O₆Sc₂SnZn (R3) by rigid-ion Morse (force field) -> conventional cell volume (hexagonal axes, Z = 3) 344.9 Å³, volume per atom 11.50 Å³